crystal & symmetry & method & E_hull [meV per atom] & energy of cohesion [eV/atom] & ρ [g/cm3] & DFT+SOC formation energy [eV/atom] & E_coh (SOC) [eV/atom] \\
\hline
Ca10AlTi8TaSi10O50 & P-1 & DFT-r2SCAN & 1 & 6.55 & 3.74 & -3.313 & 6.53 \\